Calculated properties

- wurtzite ZnO (space group P63mc): an independent-particle absorption spectrum (r2SCAN, shifted to HSE06's gap) birefringence (λ = 589 nm) 0.004, index of refraction at 589 nm 2.05, theoretical absorption onset relative to the band gap 0.01 eV [experiment: size of the birefringence 0.016 (zincite, at 589 nm, natural crystal, 99.63% ZnO), refractive index 2.01 (average index)]
- HfSb2O6 (space group P3): an independent-particle absorption spectrum (r2SCAN, shifted to HSE06's gap) birefringence (λ = 589 nm) 0.078, index of refraction at 589 nm 2.22, theoretical absorption onset relative to the band gap 0.10 eV